IrPdGe (P4/nmm, No. 129) by SevenNet-0 (machine-learned potential) -> volume of the unit cell 94.19 Å³, number of formula units Z 2
TlAg2InCl6 (R-3) by DFT-LDA -> unit cell volume (hexagonal axes, 30 atoms) 779.3 Å³
AgGaSeS (I2₁2₁2₁, No. 24) by LAK -> unit cell volume (Z = 4) 390.1 Å³
zinc blende gallium monoarsenide (F4̄3m, No. 216) by r2SCAN meta-GGA -> cell volume V (8 atoms) 181.9 Å³
Zr₃Pt₄Si₄ (Immm, No. 71) by HISS -> unit cell volume 351.5 Å³, number of formula units Z 2
Sc₄AlInN₆ (Cm, No. 8) by DFT-LDA -> volume of the conventional unit cell 258.0 Å³, number of formula units Z 2
Au₃SbSe₄ (I4̄2m, No. 121) by r2SCAN meta-GGA -> cell volume V (Z = 2) 431.7 Å³
wurtzite zinc monoxide by DFT (PBEsol) -> unit cell volume 47.43 Å³, number of formula units Z 2